First-principles data

When Mn2S4V (No. 2) is calculated with DFT (r2SCAN), the phonon free energy at 50 K is 41 meV atom⁻¹, the phonon free energy at 100 K is 39 meV atom⁻¹, the phonon free energy at 200 K is 25 meV atom⁻¹, the phonon free energy at 298 K is 2 meV atom⁻¹, the phonon free energy at 600 K is -112 meV atom⁻¹ and the phonon free energy at 1000 K is -320 meV atom⁻¹.
When AlCu3 (No. 59) is calculated with DFT (r2SCAN), the phonon free energy at 50 K is 35 meV atom⁻¹, the phonon free energy at 100 K is 33 meV atom⁻¹, the phonon free energy at 200 K is 17 meV atom⁻¹, the phonon free energy at 298 K is -9 meV atom⁻¹, the phonon free energy at 600 K is -130 meV atom⁻¹ and the phonon free energy at 1000 K is -351 meV atom⁻¹.
When Pr3WO6(BO3) (P63) is calculated with DFT (r2SCAN), the phonon free energy at 50 K is 74 meV atom⁻¹, the phonon free energy at 100 K is 72 meV atom⁻¹, the phonon free energy at 200 K is 62 meV atom⁻¹, the phonon free energy at 298 K is 46 meV atom⁻¹, the phonon free energy at 600 K is -41 meV atom⁻¹ and the phonon free energy at 1000 K is -210 meV atom⁻¹.
When Sr2O(CN2) (R-3m) is calculated with DFT (r2SCAN), the phonon free energy at 50 K is 78 meV atom⁻¹, the phonon free energy at 100 K is 75 meV atom⁻¹, the phonon free energy at 200 K is 63 meV atom⁻¹, the phonon free energy at 298 K is 43 meV atom⁻¹, the phonon free energy at 600 K is -56 meV atom⁻¹ and the phonon free energy at 1000 K is -240 meV atom⁻¹.
We ran DFT (r2SCAN) on Pd3S (No. 63) and found that its phonon free energy at 50 K is 30 meV atom⁻¹, its phonon free energy at 100 K is 26 meV atom⁻¹, its phonon free energy at 200 K is 5 meV atom⁻¹, its phonon free energy at 298 K is -27 meV atom⁻¹, its phonon free energy at 600 K is -167 meV atom⁻¹ and its phonon free energy at 1000 K is -411 meV atom⁻¹.
When Fe6ScSn6 (No. 191) is calculated with DFT (r2SCAN), the phonon free energy at 50 K is 29 meV atom⁻¹, the phonon free energy at 100 K is 26 meV atom⁻¹, the phonon free energy at 200 K is 7 meV atom⁻¹, the phonon free energy at 298 K is -23 meV atom⁻¹, the phonon free energy at 600 K is -158 meV atom⁻¹ and the phonon free energy at 1000 K is -397 meV atom⁻¹.
We ran DFT (r2SCAN) on fergusonite ErNbO4 and found that its phonon free energy at 50 K is 68 meV atom⁻¹, its phonon free energy at 100 K is 66 meV atom⁻¹, its phonon free energy at 200 K is 57 meV atom⁻¹, its phonon free energy at 298 K is 40 meV atom⁻¹, its phonon free energy at 600 K is -46 meV atom⁻¹ and its phonon free energy at 1000 K is -216 meV atom⁻¹.
We ran DFT (r2SCAN) on Ba2FO3Rh (No. 129) and found that its phonon free energy at 50 K is 44 meV atom⁻¹, its phonon free energy at 100 K is 41 meV atom⁻¹, its phonon free energy at 200 K is 26 meV atom⁻¹, its phonon free energy at 298 K is 1 meV atom⁻¹, its phonon free energy at 600 K is -115 meV atom⁻¹ and its phonon free energy at 1000 K is -328 meV atom⁻¹.
We ran DFT (r2SCAN) on BCuF4 (No. 14) and found that its phonon free energy at 50 K is 75 meV atom⁻¹, its phonon free energy at 100 K is 72 meV atom⁻¹, its phonon free energy at 200 K is 58 meV atom⁻¹, its phonon free energy at 298 K is 37 meV atom⁻¹, its phonon free energy at 600 K is -62 meV atom⁻¹ and its phonon free energy at 1000 K is -247 meV atom⁻¹.
We ran r²SCAN+U on CoO4SnZn (No. 74) and found that its phonon free energy at 50 K is 64 meV atom⁻¹, its phonon free energy at 100 K is 63 meV atom⁻¹, its phonon free energy at 200 K is 54 meV atom⁻¹, its phonon free energy at 298 K is 38 meV atom⁻¹, its phonon free energy at 600 K is -48 meV atom⁻¹ and its phonon free energy at 1000 K is -218 meV atom⁻¹.
When AuInS2 (No. 166) is calculated with DFT (r2SCAN), the phonon free energy at 50 K is 33 meV atom⁻¹, the phonon free energy at 100 K is 27 meV atom⁻¹, the phonon free energy at 200 K is 5 meV atom⁻¹, the phonon free energy at 298 K is -27 meV atom⁻¹, the phonon free energy at 600 K is -169 meV atom⁻¹ and the phonon free energy at 1000 K is -416 meV atom⁻¹.
We ran DFT (r2SCAN) on ordered Ba0.2Sr0.8O (No. 12) and found that its phonon free energy at 50 K is 38 meV atom⁻¹, its phonon free energy at 100 K is 36 meV atom⁻¹, its phonon free energy at 200 K is 20 meV atom⁻¹, its phonon free energy at 298 K is -5 meV atom⁻¹, its phonon free energy at 600 K is -125 meV atom⁻¹ and its phonon free energy at 1000 K is -343 meV atom⁻¹.